DFT results

[MACE-MPA-0 (machine-learned potential)] ordered Mg0.25Cd0.25Hg0.25Zn0.25Te [Pm]: formation energy per atom = -0.51 eV/atom
[GGA-PBEsol] Ni2Ge [P-62m]: formation energy per atom = -0.36 eV/atom [measured: Ni2Ge (Pnma): formation enthalpy = -110.1 kJ/mol]
[PET-OMat-S (machine-learned potential)] Ir1 Pd1 Pt2 [P4/mmm]: formation energy per atom = 0.02 eV/atom
[r²SCAN] strontium molybdate [C2/m]: formation energy per atom = -2.67 eV/atom [measured: SrMoO4 (I41/a): formation enthalpy = -370 kcal/mol (298 K)]
[r2SCAN+rVV10] Al2 Ni1 Rh1 [Pmma] (remark: doubtful: it includes the strain energy of another functional's geometry): formation energy per atom = -0.90 eV/atom
[SG4] Ca2AuZn3 [R-3m]: formation energy per atom = -0.38 eV/atom
[vdW-DF-cx] yttrium chromate(V) [I41/amd]: formation energy per atom = -2.73 eV/atom
[r2SCAN+rVV10] Br6 Ge1 K1 Np1 [P-31c]: formation energy per atom = -1.46 eV/atom
[r²SCAN] Al1 La2 Ni6 [P-3m1]: formation energy per atom = -0.27 eV/atom
[GGA-PBEsol] Co2 Ni3 Pt1 Sn6 [Pm]: formation energy per atom = -0.10 eV/atom
[r²SCAN] ordered CuInSeTe0.5S0.5 [P1]: formation energy per atom = -0.52 eV/atom
[r2SCAN+rVV10] KTl2NdI6 [R3]: formation energy per atom = -1.25 eV/atom